First-principles data

compound, space group, method, result
WAl, "I41/amd, #141", PET-OMAD-S (machine-learned potential), ΔH_f 0.0 eV per atom
VW4Cr, "P4/mmm, #123", r2SCAN meta-GGA, shortest W–Cr distance 2.64 Å; shortest V–W distance 2.67 Å